DFT results

CuZn2(AsO4)2 in P-1 by r2SCAN+U with independent particles and r2SCAN+U's gap, at 589 nm => Δn at 589 nm (for hν < direct Eg) 0.191, refractive index at 589 nm (for photon energies below the direct gap) 2.02